Calculations on the (010) face of hafnium zirconium oxide (HfZr₄O) in C2/c with DFT (r2SCAN) yield a surface energy per unit area of 1.91 J m⁻².